Computed values

* C11H19ClN2Pd (space group #2): r²SCAN+rVV10 shifted to the HSE06 gap direct absorption onset at α = 1 μm⁻¹ 3.90 eV, calculated onset energy in excess of the band gap Eg 0.13 eV, direct absorption onset at α = 10 μm⁻¹ 4.13 eV, absorption coefficient at 589 nm from direct transitions 0.00 per μm, limiting efficiency of a 0.5-micrometre-thick solar cell based on the direct absorption spectrum 0.1 %
* NdBi(PO4)2 (space group I-4m2): r²SCAN shifted to the HSE06 gap (remark: 4f levels left out) direct absorption onset at α = 1 μm⁻¹ 6.17 eV, calculated onset energy in excess of the band gap Eg 0.00 eV, direct absorption onset at α = 10 μm⁻¹ 6.23 eV, absorption coefficient at 589 nm from direct transitions 0.00 per μm, limiting efficiency of a 0.5-micrometre-thick solar cell based on the direct absorption spectrum 0.0 %
* CaGeF6 (space group R-3): r²SCAN shifted to the HSE06 gap direct absorption onset at α = 1 μm⁻¹ 9.39 eV, calculated onset energy in excess of the band gap Eg 0.40 eV, direct absorption onset at α = 10 μm⁻¹ 9.72 eV, absorption coefficient at 589 nm from direct transitions 0.00 per μm, limiting efficiency of a 0.5-micrometre-thick solar cell based on the direct absorption spectrum 0.0 %
* C12H10Br2Te (space group #80): r²SCAN+rVV10 shifted to the HSE06 gap direct absorption onset at α = 1 μm⁻¹ 3.74 eV, calculated onset energy in excess of the band gap Eg 0.16 eV, direct absorption onset at α = 10 μm⁻¹ 3.74 eV, absorption coefficient at 589 nm from direct transitions 0.00 per μm, limiting efficiency of a 0.5-micrometre-thick solar cell based on the direct absorption spectrum 0.4 %
* Bi3SCl7 (space group P3m1): r²SCAN shifted to the HSE06 gap with spin–orbit coupling direct absorption onset at α = 1 μm⁻¹ 2.88 eV, calculated onset energy in excess of the band gap Eg 0.27 eV, direct absorption onset at α = 10 μm⁻¹ 3.04 eV, absorption coefficient at 589 nm from direct transitions 0.00 per μm, limiting efficiency of a 0.5-micrometre-thick solar cell based on the direct absorption spectrum 5.4 %
* PbRb4Br6 (space group #167): r²SCAN+rVV10 shifted to the HSE06 gap direct absorption onset at α = 1 μm⁻¹ 4.85 eV, calculated onset energy in excess of the band gap Eg 0.08 eV, direct absorption onset at α = 10 μm⁻¹ 4.89 eV, absorption coefficient at 589 nm from direct transitions 0.00 per μm, limiting efficiency of a 0.5-micrometre-thick solar cell based on the direct absorption spectrum 0.0 %
* BeTlRbF4 (space group #11): r²SCAN shifted to the HSE06 gap direct absorption onset at α = 1 μm⁻¹ 6.17 eV, calculated onset energy in excess of the band gap Eg 0.07 eV, direct absorption onset at α = 10 μm⁻¹ 6.27 eV, absorption coefficient at 589 nm from direct transitions 0.00 per μm, limiting efficiency of a 0.5-micrometre-thick solar cell based on the direct absorption spectrum 0.0 %
* CrRbP2Se2S5 (space group #5): r²SCAN+rVV10 shifted to the HSE06 gap direct absorption onset at α = 1 μm⁻¹ 2.84 eV, calculated onset energy in excess of the band gap Eg 0.06 eV, direct absorption onset at α = 10 μm⁻¹ 3.27 eV, absorption coefficient at 589 nm from direct transitions 0.00 per μm, limiting efficiency of a 0.5-micrometre-thick solar cell based on the direct absorption spectrum 6.4 %
* CdMg2Tl3F9 (space group #164): r²SCAN shifted to the HSE06 gap direct absorption onset at α = 1 μm⁻¹ 5.10 eV, calculated onset energy in excess of the band gap Eg 0.05 eV, direct absorption onset at α = 10 μm⁻¹ 5.29 eV, absorption coefficient at 589 nm from direct transitions 0.00 per μm, limiting efficiency of a 0.5-micrometre-thick solar cell based on the direct absorption spectrum 0.0 %
* Cd2(HF2)(PF6)F2 (space group P-1): r²SCAN shifted to the HSE06 gap direct absorption onset at α = 1 μm⁻¹ 6.40 eV, calculated onset energy in excess of the band gap Eg 0.09 eV, direct absorption onset at α = 10 μm⁻¹ 7.42 eV, absorption coefficient at 589 nm from direct transitions 0.00 per μm, limiting efficiency of a 0.5-micrometre-thick solar cell based on the direct absorption spectrum 0.0 %
* V3GaO9 (space group #15): r²SCAN shifted to the HSE06 gap direct absorption onset at α = 1 μm⁻¹ 4.07 eV, calculated onset energy in excess of the band gap Eg 0.11 eV, direct absorption onset at α = 10 μm⁻¹ 4.29 eV, absorption coefficient at 589 nm from direct transitions 0.00 per μm, limiting efficiency of a 0.5-micrometre-thick solar cell based on the direct absorption spectrum 0.0 %
* MoNa3O4F (space group #62): r²SCAN shifted to the HSE06 gap direct absorption onset at α = 1 μm⁻¹ 6.23 eV, calculated onset energy in excess of the band gap Eg 0.02 eV, direct absorption onset at α = 10 μm⁻¹ 6.25 eV, absorption coefficient at 589 nm from direct transitions 0.00 per μm, limiting efficiency of a 0.5-micrometre-thick solar cell based on the direct absorption spectrum 0.0 %
* Ga2SrBr8 (space group #12): r²SCAN+rVV10 shifted to the HSE06 gap direct absorption onset at α = 1 μm⁻¹ 4.40 eV, calculated onset energy in excess of the band gap Eg 0.09 eV, direct absorption onset at α = 10 μm⁻¹ 4.99 eV, absorption coefficient at 589 nm from direct transitions 0.00 per μm, limiting efficiency of a 0.5-micrometre-thick solar cell based on the direct absorption spectrum 0.0 %
* YBi(AsO4)2 (space group I-4m2): r²SCAN shifted to the HSE06 gap direct absorption onset at α = 1 μm⁻¹ 4.75 eV, calculated onset energy in excess of the band gap Eg 0.01 eV, direct absorption onset at α = 10 μm⁻¹ 5.10 eV, absorption coefficient at 589 nm from direct transitions 0.00 per μm, limiting efficiency of a 0.5-micrometre-thick solar cell based on the direct absorption spectrum 0.0 %
* Na3Zn2NiF9 (space group P-3m1): r²SCAN+U shifted to the HSE06 gap direct absorption onset at α = 1 μm⁻¹ 6.22 eV, calculated onset energy in excess of the band gap Eg 0.77 eV, direct absorption onset at α = 10 μm⁻¹ 6.93 eV, absorption coefficient at 589 nm from direct transitions 0.00 per μm, limiting efficiency of a 0.5-micrometre-thick solar cell based on the direct absorption spectrum 0.0 %
* C15H12N4S (space group #2): r²SCAN+rVV10 shifted to the HSE06 gap direct absorption onset at α = 1 μm⁻¹ 3.34 eV, calculated onset energy in excess of the band gap Eg 0.03 eV, direct absorption onset at α = 10 μm⁻¹ 4.16 eV, absorption coefficient at 589 nm from direct transitions 0.00 per μm, limiting efficiency of a 0.5-micrometre-thick solar cell based on the direct absorption spectrum 1.7 %